DFT results

Task: estimate the PBEsol result for LiMgAs [F-43m] (remark: without LO-TO splitting).
Answer: highest Γ-point phonon frequency 321 1/cm

Task: estimate the r2SCAN result for AcPtBi [P63/mmc].
Answer: mean atomic volume 29 Å³/atom

Q: What does r2SCAN give for NiSi<sub>0.5</sub>Ge<sub>0.5</sub>(010)//Si<sub>0.5</sub>Ge<sub>0.5</sub>(001) interface, P on Ge/Si site (1.62×10¹⁴/cm²) (remark: an idealized interface; this method failed its lab check)?
A: The energy at the Si site in bulk Si<sub>0.5</sub>Ge<sub>0.5</sub> relative to the main interface site is 1.16 eV, the energy at the Ge site in bulk Si<sub>0.5</sub>Ge<sub>0.5</sub> relative to the main interface site is 1.07 eV, the dopant energy when replacing germanium in the seventh atomic layer on the Si<sub>0.5</sub>Ge<sub>0.5</sub> side, referenced to the principal interface site is 0.96 eV, the E(Si site, Si<sub>0.5</sub>Ge<sub>0.5</sub> atomic layer 3) − E(main interface site) is 0.57 eV, the E(Si site, 2nd Si<sub>0.5</sub>Ge<sub>0.5</sub> atomic layer) − E(main interface site) is 0.44 eV and the energy difference ΔE for Ge-site substitution in the first Si<sub>0.5</sub>Ge<sub>0.5</sub> atomic layer, measured from the main interface site is 0.45 eV.

Q: What does r2SCAN+rVV10 give for C<sub>13</sub>H<sub>19</sub>Cl<sub>2</sub>NO [P-1]?
A: The calculated energy gap is 3.0 eV.

Task: estimate the HSE06 on a learned potential's paths result for Ba vacancy hopping in Ba<sub>2</sub>SrAl<sub>2</sub>P<sub>4</sub> [C2/m] (ion charge: 2, path: the easiest).
Answer: diffusion barrier 0.74 eV

Task: estimate the r2SCAN result for O 1s in Ca<sub>3</sub>Ti<sub>2</sub>O<sub>7</sub> [Cmc2<sub>1</sub>] (reference: IrO2, in space group 136).
Answer: binding energy relative to the valence band maximum 527.47 eV, XPS binding energy shift -2.53 eV, initial-state BE shift -3.83 eV and core-level shift due to final-state effects 1.30 eV

Task: estimate the HSE06 result for NaCoPaO<sub>4</sub> [Imma].
Answer: calculated energy gap 4.4 eV

Task: estimate the HSE06 result for HfZr2PdNi3P4 [Pm].
Answer: electronic density of states near the Fermi level (within about 0.4 eV) 0.153 states/eV per atom

Task: estimate the HSE06 with spin-orbit coupling result for Sn4Sb2Te [R-3m].
Answer: HSE06+SOC band gap 0.00 eV, E<sub>inv</sub> (HSE06, negative for inverted bands) -0.96 eV and topological bandgap E<sub>g</sub>,topo (HSE06) 0.00 eV

Q: What does r2SCAN+rVV10 give for Pm-3m LaPb3(111) on R-3m PtTe(0001)?
A: The separation work is 0.913 J/m2, the shortest film–substrate distance is 3.21 Å and the Φ(film) − Φ(substrate) is -1.09 eV.

Q: What does r2SCAN and HSE06 give for AlZnGd<sub>3</sub>S<sub>7</sub> [P6<sub>3</sub>, no. 173]?
A: The C11 is 107 GPa, the C12 is 27.4 GPa, the C13 is 42.0 GPa, the C33 is 80.7 GPa and the C44 is 33.2 GPa.

Task: estimate the Boltzmann equation in the hybrid HSE06 result for Sr3SbBO3 [P63/mmc] (temperature: 300).
Answer: direction-averaged lattice thermal conductivity κ<sub>lat</sub> at 300 K from the HSE06 phonon BTE 2.57 W/(m·K), lowest principal lattice thermal conductivity (LTC) at 300 K from an HSE06 phonon BTE calculation 2.54 W/(m·K), κ<sub>L</sub> anisotropy (max/min) at 300 K from the HSE06 phonon BTE 1.02, mean frequency-normalised phonon linewidth at 300 K from HSE06 Boltzmann transport 2.57 % and relative coherence contribution to the lattice thermal conductivity at 300 K (BTE, HSE06) 5.86 %